Ba₂PdGa₃ (Fmmm, #69) was studied in r2SCAN, where its DOS(EF) equals 0.57 per eV per atom.